crystal	symmetry	method	total magnetic moment per atom [μB per atom]
monoclinic ZnBe2Se3	Cc	DFT-r2SCAN	0.00